When tetragonal Ba<sub>2</sub>SrTi<sub>2</sub>O<sub>7</sub> (barium strontium titanium oxide) [I4/mmm, tetragonal] is calculated with r²SCAN, the ⟨q<sub>Bader</sub>⟩(Ba) is 1.54 e, the ⟨q<sub>Bader</sub>⟩(Sr) is 1.64 e, the ⟨q<sub>Bader</sub>⟩(Ti) is 2.32 e and the ⟨q<sub>Bader</sub>⟩(O) is -1.34 e.